| Crystal | Symmetry | System | Theory | Remark | Result |
|---|---|---|---|---|---|
| Mn₃Cu₄Ge₂ | P6̄2m | - | r2SCAN | - | hyperbolic bandwidth 0.00 eV; average interband ε₂ between 800 and 2500 nm 48 |
| P41212 Ti5Si4(100) on R-3m NaTmS2(0001) | - | - | r2SCAN+rVV10 | - | minimum atom–atom distance between film and substrate 2.62 Å; potential step due to the interface dipole 2.79 eV |
| ZnAl₀.₇₅V₁.₂₅O₄ | I4₁/a | randomly substituted solid solution | r2SCAN+U | - | mass density 4.97 g/cm³; (V − V_Vegard)/V_Vegard 0.2 % |
| C₁₅H₁₃N₃O₂ | P1̄ | - | r2SCAN+rVV10 shifted to the HSE06 gap | - | long-wavelength refractive index 1.80; clamped-ion dielectric permittivity ε(∞) 3.24; optical constant n at 589 nm 1.85; birefringence Δn at long wavelengths 0.339; double refraction for 589 nm light 0.386; Abbe coefficient 20 |
| In₃GaN₂As₂ (0 1 0) | Cm | 9.6 Å thick | PBEsol | - | surface electron affinity 4.53 eV |
| Mo₃S₃Se₂Te | P3m1 | - | rVV10 | - | V/N 20.6 Å^3/atom |
| Ba₂MgGa₇ | P4̄m2 | - | r2SCAN | - | absorption cross section per unit volume of a small sphere in water from 400 to 700 nm 12 μm²/μm³; absorption cross section per unit volume of a small sphere in water from 700 to 1350 nm 5.2 μm²/μm³ |
| In₂O₃-SnO₂-Ga₂O₃ glass (molar ratio 77.3:18.2:4.5) | - | - | r2SCAN+rVV10 | a learned potential made the glass | ρ 6.836 g/cm³; elastic modulus (E) 112.541 GPa; average cation coordination number 5.683; mean bond distance 2.143 Å; formation energy per atom -1.790 eV/atom |
| CaCuP2 | - | (100) film, about 10 Å thick (on the ordered crystal's own axes), with La for the outermost Ca | LDA | - | theoretical band gap Eg 0.00 eV |
| Ca2GaAl2 | C2/m | - | r2SCAN | - | ρ × λ (worst axis) 62.7 ×10⁻¹⁶ Ω m² |
| CrNi₂Ga₂ | P4/nmm | - | r2SCAN | - | V/N 12.2 Å^3/atom |
| MgCdTeSe | R3m | - | r2SCAN+rVV10 | without LO-TO splitting | highest-frequency Γ mode without LO–TO splitting 248 cm^-1 |
| SrO₃ | Aea2 | - | HSE06 with spin-orbit coupling where it matters, at 300 K | - | m*_DOS,e (HSE06) 1.19 m0 |
| La2Au4AgGa3 | C222 | Co substituting for Au (site 2 of 3), 1 in 12 | r2SCAN | - | energy of substitution 0.82 eV |
| InGa₄Al₃P₈ | P4̄2m | antimony on the phosphorus site (next to 1 Al, 2 Ga and 1 In), 1 of 16 replaced | PBEsol+D3(BJ) | doubtful: it includes the strain energy of another functional's geometry | energy of substitution 1.10 eV |
| Ti₈NiAu₃ | P4/mmm | - | r2SCAN | - | theoretical electronic band gap Eg with SOC included 0.00 eV |
| LiMgPtSn | F4̄3m | - | r2SCAN | - | bulk modulus 99 GPa |
| SmCH | C2/m | - | r2SCAN | - | daylight transmission at 10 nm thickness 47 %; hyperbolic bandwidth 0.00 eV; average interband ε₂ between 800 and 2500 nm 22 |
| WSe₂(0001) deposited on GeSb₂Te₄(0001) | - | - | r2SCAN+rVV10 | - | interfacial work of separation 0.28 J/m^2; minimum atom–atom distance between film and substrate 3.59 Å; potential step due to the interface dipole -0.01 eV |
| RbTl2Br4 | P2/m | - | r2SCAN+rVV10 | - | number of electrons in occupied 4p states per Rb atom 6.0; rubidium 4p band centre (filled states only, valence band top at zero) -10.21 eV; number of electrons in occupied 6s states per Tl atom 1.8; thallium 6s band centre (filled states only, valence band top at zero) -4.23 eV; number of electrons in occupied 6p states per Tl atom 0.9; number of electrons in occupied 4p states per Br atom 5.4 |
| KMnO₂ | P2₁/m | - | r2SCAN+U | - | hole effective mass along the b axis 8.2 m0 |
| KBO₂ | R3̄c | at T = 300 K | r2SCAN | - | a-axis lattice thermal conductivity of a single 100 nm grain 1.1 W m-1 K-1; lattice thermal conductivity κL of an individual 100 nm crystallite along the b axis 1.1 W m-1 K-1 |
| MnNiSi | P6₃/mmc | external pressure of 3 GPa | r2SCAN | doubtful | V/N 11.7 Å^3/atom |
| D4 AgSbTe₂ (1 1 0) | - | 15.0 Å thick | PET-OMAD-S (machine-learned potential) | - | surface energy γ 0.26 J/m^2 |
| RhAuCuZn | Pmmm | - | HSE06 | doubtful: it includes the strain energy of another functional's geometry | formation energy -0.24 eV/atom |
| Sr₂CrPt₄Ge₃ | P4̄m2 | - | r2SCAN | - | unsigned on-site spin magnetic moment (Cr, w/ SOC) 3.32 μB |
| MgScZr | P3m1 | - | PET-MAD-S 1.6 (machine-learned potential) | - | formation energy 0.02 eV/atom |
| Si₂BAs | I4̄2d | - | r2SCAN with spin–orbit coupling | The undoped crystal's own electrons and holes change the coefficient by 10 μV/K or more up to 10¹⁸ per cm³ at 300 K, up to 10¹⁹ at 600 K and up to 10²⁰ at 900 K, and the second set's often at heavier doping and lower temperature too. Those values hang on the gap, and on giving electrons and holes the same relaxation time. r2SCAN usually makes a gap too narrow. HSE06 gives these bands a gap of 0.58 eV | thermoelectric power of the undoped crystal at 300 K with density-of-states scattering 18 μV/K; thermoelectric power of the undoped crystal at 600 K with density-of-states scattering -52 μV/K; thermoelectric power of the undoped crystal at 900 K with density-of-states scattering -64 μV/K |
| rhombohedral CoZrF₆ | R3̄ | at T = 300 K | r2SCAN+U | - | κL 2.7 W m-1 K-1; kL (no isotope scattering) 2.7 W m-1 K-1; polycrystalline lattice thermal conductivity (100 nm grain size) 2.5 W m-1 K-1; lattice thermal diffusivity αL 1.2 mm²/s; CV/V 2.33 MJ/(m³ K); heat-capacity-weighted mean anharmonic linewidth relative to frequency (%) 4.5 |
| Ba₃SeTe₂ | P3̄m1 | - | r2SCAN | - | formation energy -2.20 eV/atom |
| LiTiF₅ | C2/c | niobium on the titanium site | r2SCAN with HSE06 band edges | further charges may be stable | number of unpaired electrons in the +1 charge state 0.00; number of unpaired electrons in the 0 charge state 1 |
| KBiO₂ | Fdd2 | - | optB86b-vdW | - | mass density 6.28 g/cm³ |